We ran r2SCAN+rVV10 on Nd2H2I3Br (P3m1) and found that its shortest Nd–H distance is 2.36 Å, its shortest Nd–Br distance is 3.03 Å, its shortest H–I distance is 3.19 Å and its shortest Nd–I distance is 3.20 Å.
When CaNb2O6 (Pbam) is calculated with r2SCAN, the shortest Nb–O distance is 1.84 Å and the shortest Ca–O distance is 2.44 Å.
We ran r2SCAN on Mn2Fe7 (P-3m1) and found that its closest Fe–Fe contact distance is 2.45 Å and its shortest Mn–Fe distance is 2.53 Å.
We ran r2SCAN+rVV10 on NaCaAs (F-43m) and found that its shortest Ca–As distance is 2.98 Å and its shortest Na–As distance is 2.98 Å.
When Fr4RbHg3F12 (Im-3m) is calculated with r2SCAN, the shortest Hg–F distance is 2.10 Å, the shortest Rb–F distance is 2.62 Å and the shortest Fr–F distance is 3.33 Å.
When CrNi2Pt (P4/mmm) is calculated with r2SCAN, the shortest Cr–Ni distance is 2.59 Å and the shortest Ni–Pt distance is 2.59 Å.
We ran r2SCAN+rVV10 on K3CeBi2S6 (C2/m) and found that its shortest Bi–S distance is 2.85 Å, its shortest Ce–S distance is 2.87 Å and its shortest K–S distance is 3.16 Å.
We ran r2SCAN on Ag2HgCdF8 (F222) and found that its shortest Ag–F distance is 2.12 Å, its shortest Cd–F distance is 2.32 Å and its shortest Hg–F distance is 2.36 Å.